r²SCAN gives Zr₅O₂N (#15) (remark: metallic, and in good metals electrons carry most of the heat) an electronic thermal conductivity by Wiedemann Franz at 300 K of 5.4 W/(m K), a bulk over shear modulus of 1.66, a longitudinal sound speed of 6.89 km/s, a transverse sound speed of 3.99 km/s, a mean sound speed of 4.42 km/s, a Debye temperature of 534 K and a minimum lattice thermal conductivity of 1.4 W/(m K).
r²SCAN gives Y₂ZrN₃ (#164) (remark: metallic, and in good metals electrons carry most of the heat) an electronic thermal conductivity by Wiedemann Franz at 300 K of 33 W/(m K), a bulk over shear modulus of 1.36, a longitudinal sound speed of 7.91 km/s, a transverse sound speed of 4.82 km/s, a mean sound speed of 5.32 km/s, a Debye temperature of 664 K and a minimum lattice thermal conductivity of 1.7 W/(m K).
r²SCAN predicts that Y₂GeSi₂ (#71) (remark: metallic, and in good metals electrons carry most of the heat) has an electronic thermal conductivity by Wiedemann Franz at 300 K of 27 W/(m K), a bulk over shear modulus of 1.48, a longitudinal sound speed of 5.65 km/s, a transverse sound speed of 3.37 km/s, a mean sound speed of 3.73 km/s, a Debye temperature of 404 K and a minimum lattice thermal conductivity of 0.91 W/(m K).
r²SCAN predicts that ScMgCuAu (#216) (remark: metallic, and in good metals electrons carry most of the heat) has an electronic thermal conductivity by Wiedemann Franz at 300 K of 50 W/(m K), a bulk over shear modulus of 2.44, a longitudinal sound speed of 4.36 km/s, a transverse sound speed of 2.25 km/s, a mean sound speed of 2.51 km/s, a Debye temperature of 290 K and a minimum lattice thermal conductivity of 0.74 W/(m K).
r²SCAN gives Nb₆RuIn (#200) (remark: metallic, and in good metals electrons carry most of the heat) an electronic thermal conductivity by Wiedemann Franz at 300 K of 13 W/(m K), a bulk over shear modulus of 2.37, a longitudinal sound speed of 5.73 km/s, a transverse sound speed of 2.98 km/s, a mean sound speed of 3.33 km/s, a Debye temperature of 381 K and a minimum lattice thermal conductivity of 0.96 W/(m K).